DFT results

We ran r²SCAN on La2TcPt3Si4 (P-4m2) and found that its convex hull distance ΔE_hull is 0.0 meV per atom, its cohesive energy (E_coh) is 6.10 eV per atom, its N(E_F) is 0.33 per eV per atom, its γ_bare is 7.8 mJ/(mol K²), its density ρ is 9.82 g/cm³ and its energy of formation including the spin-orbit interaction is -1.109 eV per atom.
When intermetallic ZrVW (Imma) is calculated with r²SCAN, the convex hull distance ΔE_hull is 11 meV per atom, the cohesive energy (E_coh) is 6.18 eV per atom, the N(E_F) is 1.17 per eV per atom, the γ_bare is 8.28 mJ/(mol K²), the density ρ is 10.33 g/cm³ and the energy of formation including the spin-orbit interaction is -0.063 eV per atom.
When WCoPt6 (C2/m) is calculated with r²SCAN, the convex hull distance ΔE_hull is 15 meV per atom, the cohesive energy (E_coh) is 6.06 eV per atom, the N(E_F) is 0.62 per eV per atom, the γ_bare is 11.68 mJ/(mol K²), the density ρ is 19.71 g/cm³ and the energy of formation including the spin-orbit interaction is -0.192 eV per atom.
We ran r²SCAN on intermetallic Mg2Ir2In (Immm) and found that its convex hull distance ΔE_hull is 66 meV per atom, its cohesive energy (E_coh) is 4.36 eV per atom, its N(E_F) is 0.32 per eV per atom, its γ_bare is 3.75 mJ/(mol K²), its density ρ is 10.08 g/cm³ and its energy of formation including the spin-orbit interaction is -0.333 eV per atom.
When TmRu2Ge2 (thulium ruthenium germanide) (I4/mmm) is calculated with r²SCAN, the convex hull distance ΔE_hull is 0.0 meV per atom, the N(E_F) is 0.43 per eV per atom, the γ_bare is 5.10 mJ/(mol K²) and the density ρ is 9.90 g/cm³.
When Rb2K3O3 (rubidium potassium oxide) (Cm) is calculated with r²SCAN+rVV10, the convex hull distance ΔE_hull is 131 meV per atom, the cohesive energy (E_coh) is 2.68 eV per atom, the N(E_F) is 0.71 per eV per atom, the γ_bare is 13.36 mJ/(mol K²) and the density ρ is 2.46 g/cm³.
We ran r²SCAN on ZrPdAs2 (zirconium palladium arsenide) (P4/nmm) and found that its convex hull distance ΔE_hull is 61 meV per atom, its cohesive energy (E_coh) is 4.68 eV per atom, its N(E_F) is 0.58 per eV per atom, its γ_bare is 5.52 mJ/(mol K²) and its density ρ is 8.18 g/cm³.
When intermetallic La3Pd7Ga4 (C2/m) is calculated with r²SCAN, the convex hull distance ΔE_hull is 19 meV per atom, the cohesive energy (E_coh) is 4.56 eV per atom, the N(E_F) is 0.47 per eV per atom, the γ_bare is 15.7 mJ/(mol K²) and the density ρ is 8.88 g/cm³.